First-principles data

crystal  space group  functional  result
KTlPdBr₄  Pmmm, #47  r2SCAN+rVV10  average Bader volume per K atom 21.1 Å3; average Bader volume per Tl atom 30.6 Å3; average Bader volume per Pd atom 22.8 Å3; average Bader volume per Br atom 35.6 Å3
Zn2AlCr3Se8  R-3m  r2SCAN  average Bader volume per Zn atom 15.0 Å3; average Bader volume per Al atom 5.4 Å3; average Bader volume per Cr atom 10.7 Å3; average Bader volume per Se atom 28.2 Å3